Simulation summary

crystal & symmetry & case & method & result \\
\hline
Sc2Fe3Ru & P63/mmc & - & r²SCAN & theoretical density 6.56 g/cm³ \\
RbLiO & Pnma, No. 62 & - & r²SCAN & ΔHf -1.52 eV per atom \\
Sr2EuAmO6 & P21/c, No. 14 & - & r²SCAN & E_hull 0.0 meV atom⁻¹; cohesive energy of the solid 5.52 eV per atom; theoretical density 7.17 g/cm³; formation energy E_f calculated with spin–orbit coupling (SOC) -3.071 eV per atom \\
BaSr2Au8Sn3 & Pnnm, No. 58 & - & r²SCAN & ΔHf -0.61 eV per atom \\
Sc4PdCu2Ga (10-10) surface & R-3m, No. 166 & 6.6 Å film & PBEsol & workfunction 3.43 eV \\
Be2CuAlTe4 & I-42m, No. 121 & - & DD-r²SCANH & calculated lowest direct band-gap energy E_dir 2.692 eV \\
Ga5AlN2As4 & P3m1 & - & PBEsol & lowest zone-centre optic mode frequency (negative when imaginary) 39.33 cm^-1 \\
Y4ThN4 & I4/m, No. 87 & - & Ziman's formula (on r²SCAN's electron-phonon coupling, with PBEsol's spin-orbit correction) & d ln ρe-ph/dT at T = 300 K (r2SCAN, SOC-corrected where applicable) 0.418 % per K \\
Ra2UPuO6 & Fm-3m, No. 225 & - & r²SCAN+U & ΔHf -3.40 eV per atom \\
CrFe2Pd6 & Fmmm, No. 69 & - & r²SCAN & average Cr Bader charge 0.93 e; average Fe Bader charge 0.72 e; average Pd Bader charge -0.39 e \\
rhombohedral Al2O3(01-12) covered by antifluorite Na2Te(110) & - & - & r²SCAN+rVV10 with HSE06 band edges & valence band step from Al2O3 to Na2Te 3.03 eV; conduction band step from Al2O3 to Na2Te -2.45 eV \\
CaScH5 & C2/c, No. 15 & - & r²SCAN & E_hull 34 meV atom⁻¹; cohesive energy of the solid 3.14 eV per atom; theoretical density 2.14 g/cm³ \\
Ca2IrAgC & P4/mmm, No. 123 & - & r²SCAN & electronic density of states at the Fermi level N(EF) 0.32 per eV per atom \\
FeRh5Pt6 & Immm, No. 71 & - & r²SCAN & electronic density of states at the Fermi level N(EF) 1.19 per eV per atom \\
Ca2Ir3InGa4 & P-4m2 & - & r²SCAN & Drude plasma energy ħΩ_p 4.11 eV; vF,rms 5.36 ×10⁵ m/s; ρ·λ 16.4 ×10⁻¹⁶ Ω m²; minimum plasma energy ħω_p 2.79 eV; ħω_p (max) 4.63 eV; electrical resistivity times electron mean free path (ρ·λ) for transport along the best axis 12.9 ×10⁻¹⁶ Ω m² \\
Ag2Zn3Al3 & R32, No. 155 & - & PET-OMAD-S (machine-learned potential) & Voigt–Reuss–Hill shear modulus 36.66 GPa; polycrystalline Young's modulus (Hill) 97.25 GPa; second-order elastic constant C11 139.1 GPa; second-order elastic constant C12 66.59 GPa; second-order elastic constant C13 73.69 GPa; second-order elastic constant C33 134.1 GPa \\